r²SCAN run on potassium copper antimonide KCu₄Sb₂ in R3̄m finished: ⟨q_Bader⟩(K) = 0.77 e, ⟨q_Bader⟩(Cu) = 0.01 e, ⟨q_Bader⟩(Sb) = -0.41 e
r²SCAN run on V-W-Mn compound V₄WMn₅ in P4/mmm finished: ⟨q_Bader⟩(V) = 0.62 e, ⟨q_Bader⟩(W) = -0.13 e, ⟨q_Bader⟩(Mn) = -0.47 e
r²SCAN run on Ba2PbB6O12 in R-3 finished: ⟨q_Bader⟩(Ba) = 1.69 e, ⟨q_Bader⟩(Pb) = 1.49 e, ⟨q_Bader⟩(B) = 2.41 e, ⟨q_Bader⟩(O) = -1.61 e
r²SCAN run on La-Fe-Ga compound La₅Fe₃Ga₂ in I2₁3 finished: ⟨q_Bader⟩(La) = 0.93 e, ⟨q_Bader⟩(Fe) = -0.96 e, ⟨q_Bader⟩(Ga) = -0.87 e